formula & symmetry & method & volume by a learned potential, on a structure that it relaxed and DFT didn't [Å³ per atom] & formation energy by a learned potential, on a structure that it relaxed and DFT didn't [eV per atom] & energy above rivals by a learned potential, on a structure that it relaxed and DFT didn't [meV per atom] \\
\hline
Mg2BeN2 & R-3m & a learned potential, on a structure that the potential relaxed and DFT didn't & 12.33 & -0.943 & 117 \\